| Formula | Symmetry | Functional | Volume of the unit cell (Z = 4) [Å³] |
|---|---|---|---|
| Nb4K2O11 | C2/c | r2SCAN | 846.6 |